First-principles data

According to r²SCAN+rVV10, cubic Gd3InN [Pm-3m] has a net magnetic moment μ of 4.38 μB per atom.